Simulation summary

* wurtz-kesterite FeAg2SiS4, magnetic configuration: parallel: LDA magnetic moment 0.50 μ_B/atom
* NiRb2F5 [P4/mmm], (001)-layered antiferromagnetic order: PBEsol magnetic moment 0.00 μ_B/atom
* FeCo4Cu3 [Pmmm], +3% biaxial strain in the (100) plane, other dimensions held: r2SCAN magnetic moment 1.32 μ_B/atom
* UCo4Sn [F-43m]: r2SCAN magnetic moment 0.66 μ_B/atom